DFT results

We ran PBEsol on GeMoF6 in R-3, #148 (remark: another spin order may be lower) and found that its net magnetic moment per f.u. is 2.0 μB.
When the magnesium mercury zinc sulfide MgHg2ZnS4 in I-42m, #121 is calculated with r2SCAN, the net magnetic moment per f.u. is 0.00 μB.
When the nickel silicide NiSi9 in Cmcm, #63 is calculated with r2SCAN, the net magnetic moment per f.u. is 0.00 μB.
When the cesium manganese fluoride Cs3Mn4F16 in P-1, #2 is calculated with r2SCAN+U (remark: the magnetic order is undecided), the net magnetic moment per f.u. is 15.00 μB.
When the zirconium titanium ruthenium nitride ZrTiRu2N4 in Pmmm, #47 is calculated with HSEsol (remark: another spin order may be lower), the net magnetic moment per f.u. is 0.51 μB.
We ran LDA+U on the barium strontium ruthenium oxide Ba2SrRuO6 in Fm-3m, #225 and found that its net magnetic moment per f.u. is 1.62 μB.
We ran r2SCAN on Mn2IrCo2PdGa2 in P4mm (remark: another spin order may be lower) and found that its net magnetic moment per f.u. is 10.17 μB.
When Ta2V4O9 in R-3c is calculated with r2SCAN+U, the net magnetic moment per f.u. is 0.00 μB.